Calculated properties

HfNa<sub>2</sub>PbSe<sub>4</sub> (P2/m); r2SCAN; volume of the unit cell 203.1 Å³; number of formula units Z 1
gamma-trisilicon tetranitride; LDA; cell volume V 457.9 Å³; number of atoms in the cell 56